Simulation summary

Within r2SCAN meta-GGA, Sr8Be2GeSi5B4O28 (P2) is found to have a volume of the unit cell of 590.4 Å³ and a number of formula units Z of 1.

AgVGe (P4/nmm) was studied in r2SCAN meta-GGA, where its volume of the unit cell (6 atoms) equals 98.24 Å³ and its volume per atom equals 16.37 Å³.

Within r2SCAN meta-GGA, Tl2Zn3S4 (P-4m2) is found to have a volume of the unit cell of 204.4 Å³ and a number of atoms in the cell of 9.

Y3LuB4 (Cm) was studied in r2SCAN meta-GGA, where its volume of the unit cell (Z = 2) equals 288.1 Å³.

IrRhNiAl3 (P4mm) was studied in DFT (PBEsol), where its volume of the unit cell (6 atoms) equals 76.65 Å³ and its volume per atom equals 12.78 Å³.

Within DFT (PBEsol), SmTiGe (I4/mmm) is found to have a volume of the unit cell (12 atoms) of 256.6 Å³.

Cs2O (Pnma) was studied in r²SCAN+rVV10, where its volume of the unit cell equals 364.3 Å³, its number of atoms in the cell equals 12 and its volume per atom equals 30.36 Å³.

Ca3LaS4 (Cmmm) was studied in PET-OMAD-S (machine-learned potential), where its volume of the unit cell (Z = 2) equals 365.6 Å³.

Zr3AlC2N2 (P3m1) was studied in SG4, where its volume of the unit cell equals 109.2 Å³ and its number of formula units Z equals 1.

Within r2SCAN meta-GGA, BiGaTeO6 (P312) is found to have a volume of the unit cell of 115.6 Å³ and a number of formula units Z of 1.

Within PET-OMat-S (machine-learned potential), cesium triiodide (Pnma) is found to have a volume of the unit cell (Z = 4) of 861.1 Å³.

Within DFT (PBEsol), Hf3TiC2Se2 (P-3m1) is found to have a volume of the unit cell of 237.6 Å³, a number of atoms in the cell of 16 and a volume per atom of 14.85 Å³.

InAu5Sb2 (P2_1/m) was studied in PET-OMAD-S (machine-learned potential), where its volume of the unit cell (16 atoms) equals 341.1 Å³.

Within r2SCAN meta-GGA, rutile magnesium fluoride is found to have a volume of the unit cell (Z = 2) of 65.10 Å³.

galena (PbS) (Fm-3m) was studied in r²SCAN+rVV10, where its volume of the unit cell equals 210.2 Å³, its number of atoms in the cell equals 8 and its volume per atom equals 26.27 Å³.

CaLa4Co (P21/m) was studied in r2SCAN meta-GGA, where its volume of the unit cell (12 atoms) equals 415.7 Å³.

Within DFT (PBEsol), ZnHgSTe (Pmm2) is found to have a volume of the unit cell of 105.7 Å³ and a number of atoms in the cell of 4.

Within vdW-DF2, TaMo3SSe7 (Pm) is found to have a volume of the unit cell of 280.7 Å³, a number of formula units Z of 1 and a volume per atom of 23.39 Å³.

HfNbN2 (P4/mmm) was studied in DFT (PBEsol), where its volume of the unit cell (4 atoms) equals 43.80 Å³.

silver bifluoride (P4/mmm) was studied in r²SCAN+D4, where its volume of the unit cell equals 46.56 Å³, its number of formula units Z equals 1 and its volume per atom equals 11.64 Å³.

β′-AgZn was studied in rVV10, where its volume of the unit cell (Z = 1) equals 32.93 Å³.

CaIn2S4 (Cccm) was studied in r2SCAN meta-GGA, where its volume of the unit cell equals 685.4 Å³ and its number of formula units Z equals 4.

TlCrF3 (P3_121) was studied in r²SCAN+U+rVV10, where its volume of the unit cell (Z = 3) equals 224.1 Å³ and its volume per atom equals 14.94 Å³.

Within r2SCAN meta-GGA, AuAlWO6 (P21/m) is found to have a volume of the unit cell (Z = 2) of 230.0 Å³.

Within r2SCAN meta-GGA, α-PbO2-type magnesium hydride is found to have a volume of the unit cell (Z = 4) of 117.6 Å³ and a volume per atom of 9.801 Å³.

Within HSE06 hybrid DFT, Pt2Pd3Li (P4/mmm) is found to have a volume of the unit cell of 86.21 Å³ and a number of atoms in the cell of 6.

Within r²SCAN+SOC, TaRu5 (P4/mmm) is found to have a volume of the unit cell of 85.77 Å³, a number of atoms in the cell of 6 and a volume per atom of 14.29 Å³.

scandium tantalate (Cmmm) was studied in WC, where its volume of the unit cell (12 atoms) equals 141.2 Å³.

Within r2SCAN meta-GGA, LiBiCr2O6 (Imm2) is found to have a volume of the unit cell (Z = 4) of 416.8 Å³ and a volume per atom of 10.42 Å³.

Within r²SCAN+rVV10, ThBeSi (P-6m2) is found to have a volume of the unit cell (Z = 1) of 57.06 Å³ and a volume per atom of 19.02 Å³.

Within r²SCAN+rVV10, In(IO3)2(OH)·H2O (P-1) is found to have a volume of the unit cell (28 atoms) of 348.9 Å³ and a volume per atom of 12.46 Å³.

Within EAM (force field), ZrAl (P4/mmm) is found to have a volume of the unit cell of 41.83 Å³ and a number of formula units Z of 1.